- titanium(III) nitride (P-6m2, hexagonal): DFT-LDA volume of the unit cell (Z = 1) 18.66 Å³
- GeCTe4 (Cc, monoclinic): DFT (PBE) cell volume (Z = 4) 793.3 Å³, volume per atom 33.05 Å³
- GeSiC2 (P-4m2): DFT (r2SCAN) unit-cell volume 44.48 Å³, number of formula units Z 1
- Si6C5Ge (Pmm2): PET-OMAD-S (machine-learned potential) unit cell volume 139.5 Å³, number of atoms in the cell 12
- Mg5CaP4 (P-3m1, trigonal): SG4 unit cell volume 200.2 Å³, number of atoms in the cell 10
- NaRb2AsF6 (Fm-3m, cubic): r2SCAN+D3(BJ)-ATM volume of the unit cell (Z = 4) 634.8 Å³
- lithium orthoantimonate (C2/m, monoclinic): MACE-MPA-0+D3(BJ) (machine-learned potential) conventional cell volume (16 atoms) 149.7 Å³, volume per atom 9.356 Å³
- BaSrTi2O6 (Fm-3m): rigid-ion Morse (force field) cell volume (40 atoms) 498.5 Å³
- Cu2BaSiTe4 (I222, orthorhombic): DFT (r2SCAN) volume of the unit cell 506.2 Å³, number of formula units Z 2
- hcp Co (P63/mmc): DFT (PBEsol) cell volume 20.76 Å³, number of atoms in the cell 2, volume per atom 10.38 Å³
- Au3Cs4 (I-43d, cubic): DFT (r2SCAN) cell volume (Z = 4) 1262 Å³
- CsBaCa2SnSb (P4/nmm): r2SCAN+rVV10 unit-cell volume (Z = 2) 484.6 Å³, volume per atom 40.38 Å³